First-principles data

[r2SCAN+rVV10] C8H20AlN3 (P-1): ⟨V_Bader⟩(N) = 10.4 Å³, ⟨V_Bader⟩(H) = 6.8 Å³, ⟨V_Bader⟩(Al) = 4.7 Å³, ⟨V_Bader⟩(C) = 9.8 Å³
[r²SCAN] CrMn2Na3S6 (C2/m): effective mass of holes at 10° to the a-axis = 1.2 m_e, b-axis hole mass m_h,b = 1.7 m_e, hole mass 10° off the ab-plane normal = 3.9 m_e
[PBEsol] Sc4PSeS2 (Imma), Imma ordered phase, 62% dissimilar pairs: electronic DOS in a window of about ±0.4 eV centered on the Fermi energy = 0.450 states/eV per atom, relative energy vs. P2/m ordering = 16.65 meV atom⁻¹
[r2SCAN+rVV10] ScI4 (P-1): formation energy per atom = -1.09 eV/atom
[vdW-DF-cx] IrNaS2 (P-3m1): B_0 = 78 GPa
[HSE06] HoTl2RbBr6 (R3) (remark: 4f levels left out): theoretical minimum vertical gap between the valence and conduction bands = 4.98 eV
[r²SCAN] Sn3Sc5Si (P6_3/mcm) (remark: metallic, and in good metals electrons carry most of the heat): B/G = 1.39, speed of longitudinal sound waves = 5.40 km s⁻¹, shear sound velocity = 3.27 km s⁻¹, v_m = 3.62 km s⁻¹, θ_Debye = 385 K, minimal lattice thermal conductivity (k_min) = 0.85 W/(m·K)
[r2SCAN+SOC] AuCuDy2 (Fm-3m): theoretical band gap = 0.00 eV
[r2SCAN+rVV10] La2OTe2 (Ibam): ω_max = 408 cm⁻¹, highest zone-center longitudinal optical phonon frequency = 402 cm⁻¹, ⟨ω_ph⟩ = 145 cm⁻¹, θ_D (from mean phonon frequency) = 279 K, largest gap in the phonon spectrum = 72 cm⁻¹, vibrational zero-point energy = 27.0 meV atom⁻¹
[r²SCAN] DyAl (Pm-3m): atomic volume = 23.0 Å³/atom
[r²SCAN] NpBaNa2F8 (I-4m2): nearest-neighbour bond length d(Np–F) = 2.28 angstrom, nearest-neighbour bond length d(Na–F) = 2.50 angstrom, nearest-neighbour bond length d(Ba–F) = 2.60 angstrom
[r2SCAN+U+rVV10] MnMgPbBr6 (P-31c): magnitude of the Mn spin magnetic moment with spin-orbit coupling = 4.55 μ_B
[OFR2] Cu4AuRh (F-43m), V_Cu[0], relative to the pure elements, supercell of 24 atoms (remark: doubtful: it includes the strain energy of another functional's geometry): defect formation energy = 0.58 eV
[r²SCAN] Cd4ZnO5 (R3m): electric field gradient (EFG) V_zz at zinc nuclei = -2.38 ×10²¹ V/m², EFG asymmetry parameter η at the Zn site = 0.00, magnitude of e²qQ/h at the Zn site = 7.02 MHz, maximum zinc nuclear quadrupole resonance (NQR) frequency = 2.11 MHz
[a dielectric-dependent hybrid + SOC] β-Al1.5In0.5O3/β-In0.25Ga1.75O3 interface grown on β-In0.25Ga1.75O3(001): E_c(second layer) - E_c(first layer) = -0.929 eV, theoretical band gap of the first layer = 5.995 eV, theoretical band gap of the second layer = 4.739 eV
[r²SCAN] langasite-type lanthanum gallium germanate: nearest-neighbour bond length d(Ga–O) = 1.80 angstrom, nearest-neighbour bond length d(Ge–O) = 1.91 angstrom, nearest-neighbour bond length d(La–O) = 2.42 angstrom
[r²SCAN] BaP4O11 (P2_1/c): mean onsite force constant of the barium atoms = 106 N/m, mean onsite force constant of the phosphorus atoms = 1037 N/m, mean onsite force constant of the oxygen atoms = 400 N/m
[r2SCAN+rVV10] Au4NiS3 (C2): volumetric mass density = 9.75 g/cc, E_compound − E_competing phases = 149 meV atom⁻¹, E_coh = 3.72 eV/atom, DOS at the Fermi level = 0.22 per eV per atom
[r2SCAN+rVV10] ZnAlSbTe (R3m): largest eigenvalue of κ_lat (r2SCAN, phonon BTE, T = 300 K) = 16.90 W/(m·K)
[r2SCAN+U+rVV10] W2Cs3Cl9 (P6_3/mmc): E_hull = 0.0 meV atom⁻¹, volumetric mass density = 4.44 g/cc
[r²SCAN] CrPdO4 (I4_1md): CIE 1976 lightness = 61, CIELAB a* = 6, yellowness (b*) = -3, CIELAB chroma C* = 7
[r²SCAN] Ba7CaIr2O12 (R32): n(Ba 5p) per atom summed over filled states = 5.8, VBM-referenced center of mass of the occupied Ba 5p partial DOS = -12.27 eV, n(Ir 5d) per atom summed over filled states = 6.7, VBM-referenced center of mass of the occupied Ir 5d partial DOS = -3.41 eV, n(O 2p) per atom summed over filled states = 5.1, VBM-referenced center of mass of the occupied O 2p partial DOS = -3.15 eV
[r²SCAN] AuAgBa2 (P2_1/m) (remark: metallic, and in good metals electrons carry most of the heat): B/G = 2.28, speed of longitudinal sound waves = 2.55 km s⁻¹, shear sound velocity = 1.34 km s⁻¹, v_m = 1.50 km s⁻¹, θ_Debye = 137 K, minimal lattice thermal conductivity (k_min) = 0.27 W/(m·K)
[r2SCAN+rVV10] NiCo2Mo3Si3 (P3m1), under uniaxial strain of +1% in the [1-100] direction: electronic DOS in a window of about ±0.2 eV centered on the Fermi energy = 0.523 states/eV per atom, energy difference ΔE with respect to the unstrained lattice = 0.350 meV atom⁻¹, tension-positive uniaxial stress = 0.970 GPa